crystal & symmetry & method & result \\
\hline
Mg$_{2}$MnO$_{6}$W & R3, No. 146 & r²SCAN+U & conventional cell volume (hexagonal axes) 326.1 Å³; number of atoms in the cell 30; volume per atom 10.87 Å³ \\
tetragonal BaAgZn$_6$ & P4/mmm, no. 123 & WC & volume of the unit cell (8 atoms) 155.5 Å³ \\
monoclinic Nb$_4$Hf$_2$C$_3$ & C2/m, no. 12 & r2SCAN & unit cell volume 265.8 Å³; number of formula units Z 2; volume per atom 14.77 Å³ \\
tetragonal niobium(III) nitride & I4$_1$md, no. 109 & r2SCAN & unit-cell volume (Z = 4) 88.76 Å³ \\
rhombohedral Cs$_6$OBr$_4$ & R$\bar{3}$c, no. 167 & PBE & volume of the unit cell (hexagonal axes) 3012 Å³; number of atoms in the cell 66 \\
Ta & Fm-3m & revTPSS & unit cell volume (4 atoms) 73.27 Å³ \\
RbLaTi2O6 & Amm2 & PBEsol & unit cell volume (20 atoms) 241.2 Å³ \\
tetragonal Y$_2$Ag & I4/mcm, no. 140 & r²SCAN+rVV10 & unit cell volume (Z = 4) 328.2 Å³ \\
tetragonal V$_{12}$W$_3$Mo & P4/mmm, no. 123 & r2SCAN & unit-cell volume 223.0 Å³; number of formula units Z 1 \\
monoclinic molybdenum(IV) oxide & - & optB86b-vdW & volume of the unit cell 132.2 Å³; number of formula units Z 4 \\
tetragonal hafnium germanate & I4$_1$/amd, no. 141 & mBEEF & unit cell volume (Z = 4) 275.7 Å³ \\
La4Rh2Cu & Cm & r2SCAN & volume of the conventional unit cell (Z = 4) 770.8 Å³ \\
TmPt3 & Pm-3m & r²SCAN+rVV10 & volume of the conventional unit cell (Z = 1) 65.80 Å³ \\
tetragonal Sr$_{10}$Cu$_5$W$_4$MoO$_{30}$ & I4/m, no. 87 & r2SCAN & unit cell volume 1240 Å³; number of atoms in the cell 100; volume per atom 12.40 Å³ \\
monoclinic W$_3$CrO$_{12}$ & Cm, no. 8 & PET-OMAD-S (machine-learned potential) & conventional cell volume (Z = 2) 435.3 Å³ \\
Mg3Sc2N4 & P-3m1 & r2SCAN & unit cell volume (18 atoms) 215.3 Å³ \\
tetragonal BaLaCu$_2$Ge$_2$ & P4mm, no. 99 & HSE06 & conventional cell volume (6 atoms) 143.3 Å³ \\
rhombohedral Y$_4$Co$_3$IO$_{14}$ & R$\bar{3}$m, no. 166 & r²SCAN+U & cell volume V (hexagonal axes, Z = 3) 770.9 Å³; volume per atom 11.68 Å³ \\
hexagonal magnesium carbonate & P6$_3$22, no. 182 & r²SCAN0 & conventional cell volume 93.90 Å³; number of atoms in the cell 10 \\
tetragonal ReAlGe & I4mm, no. 107 & r2SCAN & unit cell volume 85.26 Å³; number of formula units Z 2; volume per atom 14.21 Å³ \\
tetragonal In$_6$P$_2$As$_3$Sb & P$\bar{4}$m2, no. 115 & GFN1-xTB (tight binding) & unit cell volume (Z = 1) 341.8 Å³ \\
orthorhombic Ti$_4$AuAg & Cmmm, no. 65 & r2SCAN & unit cell volume 203.9 Å³; number of formula units Z 2 \\
trigonal TaWN & P31m, no. 157 & r2SCAN & volume of the conventional unit cell (Z = 3) 115.0 Å³; volume per atom 12.78 Å³ \\
tetragonal silver gallium disulfide & - & BLYP & unit cell volume (Z = 4) 377.4 Å³; volume per atom 23.59 Å³ \\
YNi2Si2 & I4/mmm & PBEsol & conventional cell volume (Z = 2) 145.6 Å³ \\
rhombohedral LaY$_3$Ni$_{14}$ & R3m, no. 160 & MACE-MPA-0 (machine-learned potential) & volume of the conventional unit cell (hexagonal axes) 781.0 Å³; number of formula units Z 3 \\
monoclinic CuScSe$_2$ & C2/m, no. 12 & r2SCAN & cell volume (16 atoms) 332.2 Å³ \\
orthorhombic SnGeO$_4$ & Cmmm, no. 65 & r²SCAN+rVV10 & unit cell volume 127.2 Å³; number of atoms in the cell 12 \\
rhombohedral MnRu$_2$Al & R$\bar{3}$m, no. 166 & r2SCAN & cell volume (hexagonal axes) 157.7 Å³; number of atoms in the cell 12; volume per atom 13.14 Å³ \\
Y3Al & P63/mmc & PBE & volume of the unit cell (8 atoms) 217.8 Å³ \\
Hf3ReOsHg2 & Cmcm & r2SCAN & unit cell volume (28 atoms) 538.7 Å³ \\
monoclinic BaCu$_2$Ga$_2$ & C2/c, no. 15 & r2SCAN & unit cell volume 433.2 Å³; number of formula units Z 4 \\